Simulation summary

NaCa₂Al₃Si₃ (P6̄2m, #189)
functional: r2SCAN meta-GGA
shear modulus of elasticity: 36 GPa
Young's modulus E: 88 GPa

zinc-blende LiI (F-43m)
functional: GGA-PBEsol
ΔE relative to the B1 phase: 11.29 meV per atom

Ca2Rh3Be (R-3m)
functional: r2SCAN meta-GGA
total magnetic moment per atom: 0.00 Bohr magnetons per atom

Zr₃Si (Pm3̄m, #221), cell parameters taken from Zr₃Al
functional: r2SCAN meta-GGA
electronic density of states near the Fermi level (within about 0.2 eV): 0.850 states/eV per atom
average v_F: 3.612 10⁵ m/s
orientationally averaged unscreened plasma frequency: 4.329 eV
ρ × λ (directional average): 12.08 10⁻¹⁶ Ω m²

Hg₂PdPtTe₄ (P3̄m1, #164)
functional: r2SCAN meta-GGA
ρ: 8.68 g/cm^3
cohesive energy: 2.71 eV atom⁻¹
DOS at E_F: 0.25 per eV per atom

fcc yttrium trihydride, +2.4% (001) biaxial strain, out-of-plane dimension fixed
functional: r2SCAN meta-GGA
calculated band gap E_g: 0.00 eV
observed: unstrained YH3 (P-3c1): band gap 2.45 eV

magnesium germanium nitride (MgGeN₂) (R3̄m, #166)
functional: vdW-DF-C09
remark: without LO-TO splitting
highest-frequency Γ mode without LO–TO splitting: 660 cm-1

K2LiDyCl6 (R3)
functional: r2SCAN+rVV10
remark: 4f levels left out
calculated E_g^dir: 6.13 eV

Hf3Ni2Si3 (Cmcm), Ge substituting for Si (next to 2 Ni), 16.7% Ge
functional: GGA-PBE
electronic density of states near the Fermi level (within about 0.4 eV): 0.471 states/eV per atom

Ag₂MnHfSe₄ (I4̄2m, #121)
functional: GGA-PBE
calculated band gap E_g: 1.36 eV

cesium tetrachlorogallate (CsGaCl₄) (I4̄2m, #121)
functional: GGA-PBE
ρ: 2.34 g/cm^3
energy above the lowest-energy combination of other phases: 1 meV per atom
cohesive energy: 3.09 eV atom⁻¹

AcTiO₃ (Pm3̄m, #221), double counting: following, kelvin: 600
functional: PBEsol+DMFT at 600 K, paramagnetic
DMFT bandgap E_g in the PM phase: 0.0 eV
effective mass enhancement from dynamical mean-field theory: 1.7
Sommerfeld coefficient γ per formula unit from DMFT: 8.0 mJ/(mol K²)
largest long-lived local moment of the paramagnet along a single axis from dynamical mean-field theory: 0.3 μB
maximum root-mean-square z component of the instantaneous local moment in DMFT: 1.35 μB

BaUWO₇ (Cmcm, #63)
functional: r2SCAN+rVV10
bulk modulus K: 77 GPa

SnSiTe₃ (P3̄1m, #162)
functional: r2SCAN+rVV10
ρ: 5.59 g/cm^3
energy above the lowest-energy combination of other phases: -29 meV per atom
cohesive energy: 3.35 eV atom⁻¹
DOS at E_F: 0.40 per eV per atom

Mg₃ScO₃N (P4/nmm, #129)
functional: HSE06 hybrid DFT
E_form: -2.58 eV atom⁻¹

CuCd₂I₅ (Cmcm, #63)
functional: r2SCAN+rVV10
electron band mass: 0.73 m_e

SnGe4Si7 (Cm), +1.5% uniaxial strain along [010]
functional: GFN1-xTB (tight binding)
remark: doubtful: the gap is so narrow that the bands may be inverted
hole effective mass (harmonic mean over directions): 0.214 m_e

Na₂AgI₄ (P1̄, #2)
functional: r2SCAN+rVV10
ρ: 4.74 g/cm^3
energy above the lowest-energy combination of other phases: 11 meV per atom
cohesive energy: 2.51 eV atom⁻¹

ZnAl₂S₂Se₂ (Cmm2, #35)
functional: GGA-PBE
lowest q = 0 optical phonon frequency ν_opt (minus sign if imaginary): 103.9 cm-1

CdMg₂Bi₂ (P3̄m1, #164)
functional: r2SCAN meta-GGA
lowest q = 0 optical phonon frequency ν_opt (minus sign if imaginary): 48.37 cm-1

Sr₄Bi₂O (I4/mmm, #139)
functional: r2SCAN meta-GGA
E_form: -1.71 eV atom⁻¹

Ir₅Ga₄Sn (P4/mmm, #123)
functional: r2SCAN meta-GGA
ρ: 15.53 g/cm^3
energy above the lowest-energy combination of other phases: 66 meV per atom
cohesive energy: 5.35 eV atom⁻¹
DOS at E_F: 0.18 per eV per atom

potassium uranate (K₂UO₄) (I4/mmm, #139)
functional: an optimally tuned hybrid (PBE-based, with a spin-orbit correction)
calculated optimally tuned hybrid-functional separation between the lowest direct gap and the fundamental gap: 0.47 eV

rubidium fluoride (RbF) (Fm3̄m, #225), cell parameters taken from CsF
functional: PET-OMAD-S (machine-learned potential)
Hill shear modulus: 9.00 GPa
Hill Young's modulus E_H: 22.12 GPa
elastic stiffness constant C11: 20.65 GPa
elastic stiffness constant C12: 10.02 GPa
elastic stiffness constant C44: 12.82 GPa
ν (Hill average): 0.228
observed: unstrained RbF (Fm-3m): C12 13.5 GPa; unstrained RbF (NaCl structure, Fm-3m): Young's modulus 33.35 GPa (polycrystal, 298 K, Voigt-Reuss-Hill average of single-crystal constants, from single-crystal elastic constants); unstrained RbF (NaCl type, Fm-3m): C44 9.3 GPa (single crystal, 298 K); unstrained RbF (rock salt, Fm-3m): shear modulus 12.74 GPa (single crystal, 300 K, Hill average from single-crystal constants, ultrasonic pulse), C11 57 GPa (single crystal), Poisson's ratio 0.303 (single crystal, 300 K, Hill average from single-crystal constants, ultrasonic pulse)

ruthenium(IV) oxide (RuO₂) (P4₂/mnm, #136), -1% [001] uniaxial strain
functional: GGA-PBEsol
a-axis lattice constant: 4.483 angstrom
lattice constant c: 3.061 angstrom
ρ: 7.183 g/cm^3
mean nearest-neighbour distance: 1.934 angstrom
minimum first-shell distance around O: 1.934 angstrom
longest O–X distance (X = first-shell neighbor): 1.967 angstrom
observed: unstrained RuO2 (rutile, P42/mnm): density 6.97 g/cm³; unstrained RuO2 (tetragonal, P42/mnm): a = 4.51, c = 3.11 Å

La₃EuO₄Cl₄ (P4mm, #99)
functional: r2SCAN+D3
ρ: 5.67 g/cm^3
energy above the lowest-energy combination of other phases: 6 meV per atom

NaPb₆S₇ (R3̄, #148)
functional: r2SCAN meta-GGA
mean atomic volume: 25.7 Å³ per atom

(112̄0) ordered AlP₀.₅As₀.₅ surface (R3m, #160), 6.0 Å slab
functional: HSEsol
calculated E_g (direct): 0.970 eV

Cu₃MoCl₆ (R3̄, #148)
functional: r2SCAN+rVV10
maximum on-site magnetic moment: 1.88 μB
J_s: 0.00 T
energy of the lowest non-ferromagnetic order relative to the ferromagnetic state: -261 meV per magnetic atom

HfSiC₂ (R3m, #160)
functional: optB88-vdW
lowest q = 0 optical phonon frequency ν_opt (minus sign if imaginary): 142.3 cm-1

ordered CdS₀.₅Se₀.₅ (P4̄m2, #115), +1% [001] uniaxial strain
functional: WC
electron band mass: 0.07 m_e

K₂NiVCl₆ (P2₁/c, #14)
functional: r2SCAN meta-GGA
calculated band gap E_g: 0.55 eV